1. RuOsP4 (P2/m): r²SCAN shifted to the HSE06 gap calculated absorption onset relative to the band gap 0.64 eV, E_onset (direct absorption, α = 10/μm) 2.29 eV, direct-transition absorption coefficient α(589 nm) 7.3 per μm, maximum theoretical PV efficiency for a 0.5-micrometer-thick absorber (direct absorption only) 15.1 %
2. Sr2AgNpO6 (C2/m): r²SCAN shifted to the HSE06 gap calculated absorption onset relative to the band gap 1.01 eV, E_onset (direct absorption, α = 10/μm) 2.96 eV, direct-transition absorption coefficient α(589 nm) 0.74 per μm, maximum theoretical PV efficiency for a 0.5-micrometer-thick absorber (direct absorption only) 7.6 %
3. Li4IrTcO6 (C2): r²SCAN shifted to the HSE06 gap calculated absorption onset relative to the band gap 0.03 eV, E_onset (direct absorption, α = 10/μm) 2.34 eV, direct-transition absorption coefficient α(589 nm) 2.2 per μm, maximum theoretical PV efficiency for a 0.5-micrometer-thick absorber (direct absorption only) 22.4 %
4. YIn2PuSe4 (P2/m): r²SCAN+rVV10 shifted to the HSE06 gap calculated absorption onset relative to the band gap 0.29 eV, E_onset (direct absorption, α = 10/μm) 1.80 eV, direct-transition absorption coefficient α(589 nm) 6.6 per μm, maximum theoretical PV efficiency for a 0.5-micrometer-thick absorber (direct absorption only) 24.9 %
5. Li3Ni4FeO8 (P-1): r²SCAN+U shifted to the HSE06 gap calculated absorption onset relative to the band gap 0.65 eV, E_onset (direct absorption, α = 10/μm) 2.42 eV, direct-transition absorption coefficient α(589 nm) 0.00 per μm, maximum theoretical PV efficiency for a 0.5-micrometer-thick absorber (direct absorption only) 11.7 %
6. SrCaZnP2 (Cmc21): r²SCAN shifted to the HSE06 gap calculated absorption onset relative to the band gap 0.90 eV, E_onset (direct absorption, α = 10/μm) 2.34 eV, direct-transition absorption coefficient α(589 nm) 5.4 per μm, maximum theoretical PV efficiency for a 0.5-micrometer-thick absorber (direct absorption only) 11.7 %
7. InV9S12 (R-3): r²SCAN shifted to the HSE06 gap calculated absorption onset relative to the band gap 0.04 eV, E_onset (direct absorption, α = 10/μm) 1.17 eV, direct-transition absorption coefficient α(589 nm) 27 per μm, maximum theoretical PV efficiency for a 0.5-micrometer-thick absorber (direct absorption only) 30.2 %
8. RuW2Se4 (P-1): r²SCAN shifted to the HSE06 gap calculated absorption onset relative to the band gap 0.04 eV, E_onset (direct absorption, α = 10/μm) 1.58 eV, direct-transition absorption coefficient α(589 nm) 25 per μm, maximum theoretical PV efficiency for a 0.5-micrometer-thick absorber (direct absorption only) 30.9 %